BaAu4Ge2 (C2/m) was studied in DFT-r2SCAN, where its shear modulus equals 20.4 GPa, its Young's modulus equals 55.9 GPa, its Poisson ratio equals 0.37, its density equals 11.2 g/cm³, its hydrostatic bulk modulus equals 71.2 GPa and its universal anisotropy index equals 3.4. Y₂MnRh₄Ge₃ (P-4m2) was studied in DFT-r2SCAN, where its elastic constant (C11) equals 194 GPa, its elastic constant (C12) equals 119 GPa, its elastic constant (C13) equals 125 GPa, its elastic constant (C33) equals 193 GPa, its elastic constant (C44) equals 42.1 GPa and its elastic constant (C66) equals 59.1 GPa. Within TPSS, RuCu₃ (Cmmm) is found to have a calculated band gap of 0.00 eV. Within DFT-r2SCAN, RhAsS (Pmn2₁) is found to have an elastic Debye temperature of 460.6 K. Within r2SCAN+rVV10, ordered CdTe₀.₂S₀.₈ (R3m) is found to have a volume of 26.8 Å³/atom. Electrons in Ba3Sb2O (Pbam) was studied in HSE06 + spin-orbit coupling, where its Seebeck coefficient at 600 K (doping 1e+18 per cm³) equals -637 μV/K, its Seebeck coefficient at 600 K (doping 1e+19 per cm³) equals -440 μV/K, its Seebeck coefficient at 600 K (doping 1e+20 per cm³) equals -245 μV/K and its Seebeck coefficient at 600 K (doping 1e+21 per cm³) equals -78 μV/K. MgNiCoF₆ (P-31c) (600 K) was studied in r2SCAN+U, where its frequency below which heat is carried (50%) equals 77 cm-1 and its frequency below which heat is carried (90%) equals 212 cm-1. RbW₃Cl₉ (P-3) was studied in r2SCAN+U, where its highest phonon frequency equals 334 cm-1, its mean phonon frequency equals 174 cm-1, its Debye temperature of the mean phonon frequency equals 333 K, its widest phonon gap equals 94 cm-1, its zero point energy equals 32.3 meV/atom and its isochoric specific heat at 298 K equals 0.315 J/(g K). BaIrO₄ (P-1) was studied in DFT-r2SCAN, where its energy above hull equals 71 meV/atom, its cohesive energy equals 5.00 eV/atom, its density equals 6.62 g/cm³ and its formation energy with spin-orbit coupling equals -1.602 eV/atom. Within r2SCAN+U, SrV₂F₆ (P-31m) is found to have a largest spin moment within a sphere of 2.27 μB. Within r2SCAN+rVV10 with HSE06 band edges, the Hᵢ defect in GaAl₂Sb₃ (Cc) is found to have a transition level above valence band (+1/-1) of 0.47 eV and a transition level below conduction band (+1/-1) of 1.12 eV. In the lab, Mg2SiO4 (forsterite, Pnma) shows a bulk modulus of 129.5 GPa. Mg2SiO4 (Cmc21) was studied in DFT-r2SCAN, where its bulk modulus equals 190 GPa. MoMnSb (F-43m) was studied in DFT-r2SCAN, where its colour CIELAB (L*) equals 76, its colour CIELAB (a*) equals 0.00, its colour CIELAB (b*) equals 3 and its colour CIELAB (C*) equals 3. Dy on Sn's site in AlSnSbO6 (P-31c) (in the growth that favours it most) was studied in r2SCAN with HSE06 band edges (remark: further charges may be stable), where its formation energy with Fermi level at valence band top (charge 0) equals 2.00 eV and its formation energy with Fermi level at valence band top (charge -1) equals 3.17 eV. Within r2SCAN+U shifted to the HSE06 gap, Mg14ZnCrO16 (Pmmm) is found to have a refractive index at long wavelengths of 1.74, an electronic permittivity of 3.03, a refractive index at 589 nm of 1.78, a birefringence at long wavelengths of 0.061, a birefringence at 589 nm of 0.118 and an onset of direct absorption at 1 per μm of 2.90 eV. Within r2SCAN + spin-orbit coupling, holes in WO₃ (P2₁/c) is found to have a highest power factor over relaxation time (300 K) of 17 ×10¹⁰ W/(m K² s), a highest power factor over relaxation time (600 K) of 45 ×10¹⁰ W/(m K² s) and a highest power factor over relaxation time (900 K) of 63 ×10¹⁰ W/(m K² s). Within SCAN+rVV10, ZrVRu₂ (P4/mmm) (in the ZrTaRu₂ lattice) (remark: doubtful) is found to have a net magnetic moment of 0.21 μB/atom. Sc₃Sb₂Se (Immm) (-1.2% uniaxial deformation along [100]) was studied in DFT-r2SCAN, where its volume equals 23.6 Å³/atom. Within DFT-r2SCAN, Au3Zn (Cmce) is found to have a mean Bader basin volume (Au) of 18.4 Å³ and a mean Bader basin volume (Zn) of 11.2 Å³. Hg₂Tl₂Se (R-3m) was studied in r2SCAN+rVV10, where its states at Fermi level with spin-orbit coupling equals 0.13 per eV per atom. CuMgO₂ (Cmme) was studied in DFT-r2SCAN, where its electron mass (along b) equals 0.59 m_e, its electron mass (along a) equals 1.3 m_e and its electron mass (along c) equals 3.2 m_e. Within r2SCAN + spin-orbit coupling, BiInAl2S6 (C2/c) is found to have a undoped Seebeck coefficient with scattering by density of states (900 K) of -138 μV/K. Fe₂Pd₃Au₃ (Pmmm) was studied in DFT-r2SCAN, where its electrons per atom (filled shells, Fe 3d) equals 6.4, its band centre from the Fermi level (filled shells, Fe 3d) equals -3.87 eV, its electrons per atom (filled shells, Pd 4d) equals 9.4, its band centre from the Fermi level (filled shells, Pd 4d) equals -3.04 eV, its electrons per atom (filled shells, Au 5d) equals 9.7 and its band centre from the Fermi level (filled shells, Au 5d) equals -4.95 eV. Within SevenNet-0 (machine-learned potential), KGaOS (Pmm2) (remark: without LO-TO splitting) is found to have a highest zone-center phonon frequency of 409 cm-1.